Simulation summary

hexagonal Hf$_2$S(10$\bar{1}$2) contact on monoclinic ScTaO$_4$(11$\bar{1}$) by r2SCAN+rVV10 with HSE06 band edges (remark: this method failed a lab check: a barrier's change between two metals on one substrate) → electron barrier 0.80 eV, hole barrier 4.99 eV
tetragonal TiAl(101) contact on rhombohedral Ga$_2$O$_3$(0001) by r2SCAN+rVV10 with HSE06 band edges (remark: this method failed a lab check: a barrier's change between two metals on one substrate) → electron barrier 0.706 eV, hole barrier 3.93 eV
WSi$_2$/Si(110), with Te segregated at the interface by r2SCAN with HSE06 band edges (remark: this method failed its lab check) → electron barrier 0.20 eV, hole barrier 0.92 eV
cubic LaPd$_3$(110) contact on CaFe2O4-type SrY$_2$O$_4$(001) by r2SCAN+rVV10 with HSE06 band edges (remark: this method failed a lab check: a barrier's change between two metals on one substrate) → electron barrier 1.43 eV, hole barrier 3.87 eV
P63/mmc Ti3Al(10-10) on P4/nmm LaCuOSe(100) by r2SCAN+rVV10 with HSE06 band edges (remark: this method failed a lab check: a barrier's change between two metals on one substrate) → electron barrier 1.10 eV, hole barrier 1.53 eV
La$_3$In/diamond(111) by r2SCAN with HSE06 band edges (remark: this method failed its lab check) → electron barrier 3.95 eV, hole barrier 1.35 eV
Tl(0001)/MgF$_2$(101) (rutile type) interface by r2SCAN+rVV10 with HSE06 band edges → electron barrier 2.37 eV
R-3m PdCoO2(0001) on Pnma YScO3(110) by r2SCAN+rVV10 with HSE06 band edges (remark: this method failed a lab check: a barrier's change between two metals on one substrate) → electron barrier 3.69 eV, hole barrier 2.62 eV
rhombohedral PdCoO$_2$(01$\bar{1}$5) contact on hexagonal CdSe(10$\bar{1}$0) by r2SCAN+rVV10 with HSE06 band edges (remark: this method failed a lab check: a barrier's change between two metals on one substrate) → electron barrier -0.154 eV, hole barrier 1.61 eV
Gd$_3$Si$_5$/Si(100), with Mo segregated at the interface by r2SCAN with HSE06 band edges (remark: this method failed its lab check; 4f levels left out) → electron barrier 0.47 eV, hole barrier 0.64 eV
a-LaO$_{0.91}$N$_{0.39}$ gate dielectric on InSb by r2SCAN with hybrid band edges (remark: a learned potential made the glass; this method failed its lab check) → electron barrier 2.077 eV, hole barrier 0.706 eV
RhAs/6H-SiC(000$\bar{1}$) by r2SCAN with HSE06 band edges (remark: this method failed its lab check) → electron barrier 1.04 eV, hole barrier 1.87 eV
C15 YRh$_2$(110) contact on orthorhombic antiperovskite Sr$_3$SiO(100) by r2SCAN+rVV10 with HSE06 band edges (remark: this method failed a lab check: a barrier's change between two metals on one substrate) → electron barrier 0.64 eV, hole barrier 0.04 eV
ErZn$_{12}$/α-Ga$_2$O$_3$(0001) by r2SCAN with HSE06 band edges (remark: this method failed its lab check; 4f levels left out) → electron barrier 0.08 eV, hole barrier 4.54 eV
I4/mmm MoSi2(101) on P21/c As2Se3(010), fit 2 by r2SCAN+rVV10 with HSE06 band edges (remark: this method failed a lab check: a barrier's change between two metals on one substrate) → electron barrier 1.13 eV, hole barrier 0.831 eV
Be/ZnS(110) by r2SCAN with HSE06 band edges (remark: this method failed a lab check: a barrier's change between two contacts on one III–V crystal; this method failed a lab check: a barrier's change between two nitrides or other such compounds on Si or Ge) → electron barrier 1.03 eV, hole barrier 2.32 eV
NbPt$_2$/6H-SiC(000$\bar{1}$) by r2SCAN with HSE06 band edges (remark: this method failed its lab check) → electron barrier 0.86 eV, hole barrier 2.05 eV
P-421c Pd4S(001) on P21 HfZrO4(001) [ferroelectric hafnia (100)] by r2SCAN+rVV10 with HSE06 band edges (remark: this method failed a lab check: a barrier's change between two metals on one substrate) → electron barrier 2.05 eV, hole barrier 3.67 eV
cubic TiN(100) contact on tetragonal BaHfN$_2$(001), fit 2 by r2SCAN+rVV10 with HSE06 band edges (remark: this method failed a lab check: a barrier's change between two metals on one substrate) → electron barrier 1.61 eV, hole barrier 0.537 eV
fcc Pd(111) contact on orthorhombic Y$_3$GaO$_6$(110) by r2SCAN+rVV10 with HSE06 band edges (remark: this method failed a lab check: a barrier's change between two metals on one substrate) → electron barrier 2.76 eV, hole barrier 2.68 eV
Tl(0001)/Zr-terminated CaZrO$_3$(010) (orthorhombic perovskite type) interface by r2SCAN+rVV10 with HSE06 band edges → electron barrier 1.94 eV
I41md NbP(103) on P63mc CdSe(10-10) by r2SCAN+rVV10 with HSE06 band edges (remark: this method failed a lab check: a barrier's change between two metals on one substrate) → electron barrier 0.17 eV, hole barrier 1.28 eV
cubic YZn(110) contact on rhombohedral InSe(0001) by r2SCAN+rVV10 with HSE06 band edges (remark: this method failed a lab check: a barrier's change between two metals on one substrate) → electron barrier 0.818 eV, hole barrier 0.306 eV
P63/mmc Mg(10-10) on Ia-3 Dy2O3(110) by r2SCAN+rVV10 with HSE06 band edges (remark: this method failed a lab check: a barrier's change between two metals on one substrate; 4f levels left out) → electron barrier 1.05 eV, hole barrier 4.44 eV
Ti(0001)/Sn-terminated SrSnO$_3$(010) (orthorhombic perovskite type) interface by r2SCAN+rVV10 with HSE06 band edges (remark: the interface didn't stay intact) → electron barrier -0.11 eV
P63/mmc Tc(10-11) on Fd-3m MgAl2O4(111) by r2SCAN+rVV10 with HSE06 band edges (remark: this method failed a lab check: a barrier's change between two metals on one substrate) → electron barrier 3.10 eV, hole barrier 4.17 eV
Ag(111)/Cu$_2$O(111) (cuprite type) interface by r2SCAN+rVV10 with HSE06 band edges → electron barrier 0.95 eV
Cu on AlGaN2(10-10) by r2SCAN with HSE06 band edges (remark: this method failed its lab check) → electron barrier 2.05 eV, hole barrier 2.13 eV
Sb(0001)/HfO$_2$(001) (baddeleyite structure) interface by r2SCAN+rVV10 with HSE06 band edges → electron barrier 1.93 eV
Zr/GaAs(110) by r2SCAN with HSE06 band edges (remark: this method failed a lab check: a barrier's change between two contacts on one III–V crystal; this method failed a lab check: a barrier's change between two nitrides or other such compounds on Si or Ge) → electron barrier 0.48 eV, hole barrier 0.74 eV [lab value: Zr on GaAs: Schottky barrier for electrons 0.77 eV (film, 1e+16 carriers per cm³, MOCVD-grown GaAs, metal deposited in UHV, I-V)]
Pa-3 PdAs2(110) on Pmc21 ScAlN2(010) [wurtzite (10-10)] by r2SCAN+rVV10 with HSE06 band edges (remark: this method failed a lab check: a barrier's change between two metals on one substrate) → electron barrier 1.84 eV, hole barrier 2.37 eV
TiS$_2$–ML Sb$_2$Te$_3$ interface by r2SCAN+rVV10 with HSE06 band edges (remark: this method failed a lab check: a barrier's change between two contacts, against spectra) → electron barrier 0.562 eV, hole barrier 0.172 eV